derived from r2SCAN and from the RPA on formation and cohesion (on r2SCAN's orbitals) gives hexagonal Ta3GaC2 [#194] a formation energy difference (RPA − DFT) of -0.03 eV per atom.
derived from r2SCAN and from the RPA on formation and cohesion (on r2SCAN's orbitals) predicts that TlCu3S2 [C2/m] has a formation energy difference (RPA − DFT) of -0.04 eV per atom.